First-principles data

| Crystal | Space group | System | Functional | Result |
|---|---|---|---|---|
| MoWCSi | #156 | - | GGA-PBEsol | min. optical phonon freq. at Γ (imag. as negative) 169.2 1/cm; e-ph resistivity at 300 K (I ∥ ab) 26.64 μΩ-cm; ρ_c (phonon-limited, 300 K) 13.70 μΩ-cm; electron-phonon mass enhancement parameter λ 0.312; electron mean free path λ (300 K) 8.006 nm |
| Ti3W3Al2 | R32 | - | GGA-PBEsol | min. optical phonon freq. at Γ (imag. as negative) 70.32 1/cm |
| GeNiSi | F-43m | - | GGA-PBEsol | min. optical phonon freq. at Γ (imag. as negative) 226.5 1/cm |
| SnGaSrH | #156 | +1.6% biaxial strain parallel to (0001) | MACE-MPA-0 (machine-learned potential) | min. optical phonon freq. at Γ (imag. as negative) 94.53 1/cm |